compound; symmetry; theory; spectral width of the hyperbolic regime [eV]; average interband ε₂ between 800 and 2500 nm
In6Pd2Rh; P-3m1; DFT (r2SCAN); 0.00; 20
Ag8Mg3; C2/m; DFT (r2SCAN); 0.00; 18